With r²SCAN, we obtain for HfNi15 (P4/mmm) a site moments (Hf) of -0.06 μB.

Calculations on Ga$_3$AlPAs$_3$ (Pmm2, #25) (+1.5% isotropic strain within the (001) plane) with r2SCAN+D4 yield an energy relative to the unstrained cell of 3.899 meV/atom and a mean in-plane stress, positive in tension of 1.866 GPa.

Calculations on RbAuO$_2$ (Cmcm, #63) with PBEsol+D3(BJ) (remark: doubtful: it relaxed to a cell whose proportions differ from the given one's by over 8%) yield an energy of formation of -0.82 eV/atom.

With r²SCAN, we obtain for CaSc$_2$Se$_4$ (I422, #97) an energy of formation of -1.77 eV/atom.